crystal, symmetry, theory, remark, result
TaFe2, Fd-3m, DFT (r2SCAN), -, total spin moment 4.16 μB/formula unit
Ba₂Fe₄Cr₂O₁₁, No. 146, r²SCAN+U, -, total magnetic moment 0.00 μB/formula unit
LiNiI₃O₉, No. 2, DFT (r2SCAN), -, net moment 0.00 μB/formula unit
Sr2PdWO6, P21/c, r²SCAN+rVV10, -, magnetic moment 0.00 μB per formula unit
Ag₆HgIn, No. 38, DFT (r2SCAN), -, total magnetic moment 0.00 μB/formula unit
La₂Fe, No. 62, DFT (r2SCAN), -, magnetic moment 0.00 μB/formula unit
MgCoSn, Pnma, DFT (r2SCAN), -, total magnetic moment 0.00 μB per formula unit
ScV₂O₆, No. 30, r²SCAN+U, the magnetic order is undecided, total magnetic moment 1.00 μB/formula unit
MgMn₂F₆, No. 148, r²SCAN+U, -, net moment 10.00 μB/formula unit
C₂₂H₂₄CuN₄O₄, No. 2, r²SCAN+rVV10, -, magnetic moment 1.00 μB per formula unit
PdCo₂RuGe₂, No. 187, DFT (PBE), another spin order may be lower, total magnetic moment 1.77 μB/formula unit
hexagonal Li2O2, P63/mmc, r²SCAN+rVV10, -, total magnetic moment per formula unit 0.00 μB